First-principles data

Ba$_2$CdSb$_2$ (100) (space group Cmc2$_1$, no. 36), 4.9 Å slab by HSE06 => surface IP 3.04 eV
ZnAlNOF6 (space group Pnma), (101) surface by r2SCAN+rVV10 => surface IP 7.70 eV
CaO2, (001) film, about 14 Å thick, with Mg for the outermost Ca by r2SCAN => IP 5.31 eV
La$_3$AlO$_6$ (010) (space group Cmc2$_1$, no. 36), outermost layer 2 O, subsurface O, from the bulk band edges by HSE06 => surface IP 6.35 eV
ZnSb2F12 (space group P-1), (001) surface, ending in F over F, F and Sb, from the bulk band edges by r2SCAN+rVV10 => surface IP 11.20 eV
Mg$_3$Ta$_2$O$_8$ (110) (space group C2/c, no. 15), outermost layer 2 O, subsurface Mg, from the bulk band edges by r2SCAN => surface IP 7.50 eV
Sr$_2$Sn(OH)$_8$ (100) (space group P2$_1$/c, no. 14), outermost layer H (out of OH), subsurface O, H, O (out of OH) and Sr, from the bulk band edges by HSE06 => surface IP 7.25 eV
rocksalt BaSe (210) (space group Fm$\bar{3}$m, no. 225), outermost layer half a layer of BaSe, subsurface BaSe, from the bulk band edges by r2SCAN+rVV10 => surface IP 4.60 eV; vs experiment: BaSe (cubic, Fm-3m): surface ionisation energy 4.7 eV (298 K, photoelectric threshold)
Ga$_4$Se$_3$S (space group C2/m, no. 12), isolated sheet, number of layers: 2 by HISS+SOC => surface IP 6.39 eV
C12H6Li2O4 (space group P21/c), (111) surface, ending in O (out of HC3O) over 2 H, HC3 (out of HC3O) and H, from the bulk band edges by r2SCAN+rVV10 => surface IP 6.30 eV
KHS (110) (space group Pmc2$_1$, no. 26), 4.1 Å slab by PBEsol => surface IP 4.29 eV
ZrSe$_2$S (10$\bar{1}$) (space group P2$_1$/m, no. 11), outermost layer S, subsurface 2 Se, from the bulk band edges by HSE06 => surface IP 5.80 eV
CsLiBaP$_2$O$_7$ (001) (space group P2$_1$/c, no. 14), outermost layer Cs, subsurface O, from the bulk band edges by HSE06 => surface IP 6.35 eV
Rb$_2$CdZn$_2$GeTe$_6$ (001) (space group C2/c, no. 15) by r2SCAN => surface IP 4.37 eV
NaAl5Ti2O12 (space group Pbam), (010) surface, ending in half a plane of NaAl over O, from the bulk band edges by r2SCAN => surface IP 6.11 eV
Mg5VO6 (space group C2/m), (131) surface by r2SCAN+U => surface IP 2.40 eV